We ran r2SCAN meta-GGA on the N1 V8(100) surface [P4_2/mnm] (slab thickness = 17.2 Å) and found that its E_vac − E_F is 4.76 eV.
When Ga4 Pt2 Ti3 [C2/m] is calculated with r2SCAN meta-GGA, the 11 component of the elastic stiffness tensor in Voigt notation is 250 GPa, the 12 component of the elastic stiffness tensor in Voigt notation is 96.4 GPa, the 13 component of the elastic stiffness tensor in Voigt notation is 103 GPa, the 22 component of the elastic stiffness tensor in Voigt notation is 281 GPa, the 23 component of the elastic stiffness tensor in Voigt notation is 100 GPa and the 33 component of the elastic stiffness tensor in Voigt notation is 214 GPa.